{"compound": "monoclinic Y2ScIn3Se6", "space_group": "C2/m, no. 12", "method": "PBEsol", "volume of the conventional unit cell [Å³]": 627.9, "number of formula units Z": 2}
{"compound": "tetragonal Ta3N4", "space_group": "P4/mmm, no. 123", "method": "r²SCAN", "unit cell volume [Å³]": 80.85, "number of atoms in the cell": 7}
{"compound": "InVO4", "space_group": "Cmcm", "method": "r2SCAN, at 300 K with vibrations", "volume of the conventional unit cell [Å³]": 328.1, "number of formula units Z": 4}
{"compound": "V2Ru", "space_group": "P4/mmm", "method": "SevenNet-l3i5 (machine-learned potential)", "cell volume V (Z = 2) [Å³]": 80.84}
{"compound": "zinc-blende gallium(III) antimonide", "space_group": "F-43m, no. 216", "method": "PBEsol", "cell volume V (8 atoms) [Å³]": 228.2}
{"compound": "Cs2SnI6", "space_group": "Fm-3m", "method": "MACE-MPA-0 (machine-learned potential)", "unit cell volume [Å³]": 1736, "number of atoms in the cell": 36}
{"compound": "monoclinic LiMo2O4", "space_group": "P2/m, no. 10", "method": "r2SCAN+U", "conventional cell volume (Z = 1) [Å³]": 83.93}
{"compound": "rhombohedral PbSn", "space_group": "R-3m, no. 166", "method": "PET-OMat-S (machine-learned potential)", "volume of the unit cell (hexagonal axes, 24 atoms) [Å³]": 964.5, "volume per atom [Å³]": 40.19}
{"compound": "orthorhombic ordered HgS0.75Te0.25", "space_group": "Pmn2_1, no. 31", "method": "PBEsol+D3(BJ)", "cell volume [Å³]": 436.1, "number of atoms in the cell": 16}
{"compound": "rhombohedral W2CGe", "space_group": "R-3m, no. 166", "method": "PBEsol", "unit cell volume (hexagonal axes, 12 atoms) [Å³]": 159.7}
{"compound": "tetragonal Ti4NiSi", "space_group": "P4/mcc, no. 124", "method": "r²SCAN", "cell volume V [Å³]": 183.0, "number of formula units Z": 2}
{"compound": "orthorhombic SrCaLaCu2ZnSi3", "space_group": "Ama2, no. 40", "method": "r²SCAN", "unit cell volume (36 atoms) [Å³]": 783.0}
{"compound": "trigonal BiTe2", "space_group": "P-3m1, no. 164", "method": "rev-vdW-DF2", "volume of the conventional unit cell (Z = 1) [Å³]": 101.0, "volume per atom [Å³]": 33.66}
{"compound": "AgYS2", "space_group": "R-3m", "method": "PBE", "cell volume V (hexagonal axes, 12 atoms) [Å³]": 258.7, "volume per atom [Å³]": 21.56}
{"compound": "monoclinic GeSSe", "space_group": "P2_1/c, no. 14", "method": "SevenNet-l3i5+D3(BJ) (machine-learned potential)", "volume of the conventional unit cell (12 atoms) [Å³]": 297.2}
{"compound": "tetragonal UCu2Si2", "space_group": "P4/nmm, no. 129", "method": "PBEsol", "conventional cell volume (10 atoms) [Å³]": 152.0}
{"compound": "hexagonal Ca5Ni15B4", "space_group": "P6_3/mmc, no. 194", "method": "r²SCAN", "cell volume (48 atoms) [Å³]": 609.1}
{"compound": "monoclinic Ca5Mg", "space_group": "C2/m, no. 12", "method": "r²SCAN", "volume of the conventional unit cell (Z = 2) [Å³]": 473.2}
{"compound": "Eu3Ag2In9", "space_group": "Immm", "method": "r²SCAN", "conventional cell volume (28 atoms) [Å³]": 714.3}
{"compound": "Pb5GeSn4", "space_group": "R3m", "method": "PET-MAD-S 1.6 (machine-learned potential)", "unit cell volume (hexagonal axes, 30 atoms) [Å³]": 1117, "volume per atom [Å³]": 37.22}
{"compound": "tetragonal PtCo2Pd", "space_group": "P4mm, no. 99", "method": "r²SCAN", "remark": "doubtful: it relaxed to a cell whose proportions differ from the given one's by over 8%", "unit cell volume [Å³]": 52.69, "number of atoms in the cell": 4}
{"compound": "HgWO4", "space_group": "I41/amd", "method": "r²SCAN", "volume of the unit cell [Å³]": 361.4, "number of atoms in the cell": 24, "volume per atom [Å³]": 15.06}
{"compound": "tetragonal AuSiNS", "space_group": "P4/nnc, no. 126", "method": "r2SCAN+rVV10", "cell volume [Å³]": 1085, "number of formula units Z": 16}
{"compound": "tetragonal silver indium disulfide", "method": "BLYP", "unit cell volume (Z = 4) [Å³]": 431.4}
{"compound": "cubic Ba2OsH6", "space_group": "Fm-3m, no. 225", "method": "LDA", "unit cell volume (Z = 4) [Å³]": 490.7, "volume per atom [Å³]": 13.63}
{"compound": "Sr(OH)2", "space_group": "Pnma", "method": "r2SCAN+rVV10", "unit cell volume [Å³]": 227.8, "number of formula units Z": 4}
{"compound": "monoclinic Cu2Al2Te3Se", "space_group": "C2, no. 5", "method": "r2SCAN+rVV10", "unit-cell volume (16 atoms) [Å³]": 408.5}
{"compound": "tetragonal HfTiWSn", "space_group": "P4mm, no. 99", "method": "PET-OMat-S (machine-learned potential)", "conventional cell volume [Å³]": 75.11, "number of atoms in the cell": 4}
{"compound": "InAlTeO6", "space_group": "P-31c", "method": "r²SCAN", "conventional cell volume (Z = 2) [Å³]": 198.9}
{"compound": "V3Mo4", "space_group": "I4/mmm", "method": "PBEsol", "volume of the conventional unit cell (14 atoms) [Å³]": 198.8}
{"compound": "orthorhombic FeNbO4 (ferric niobate)", "space_group": "Cmmm, no. 65", "method": "SevenNet-0 (machine-learned potential)", "remark": "not the ground state", "unit cell volume [Å³]": 139.2, "number of formula units Z": 2, "volume per atom [Å³]": 11.60}
{"compound": "orthorhombic WMoN2", "space_group": "Imm2, no. 44", "method": "PET-MAD-S 1.6 (machine-learned potential)", "unit cell volume [Å³]": 80.74, "number of formula units Z": 2, "volume per atom [Å³]": 10.09}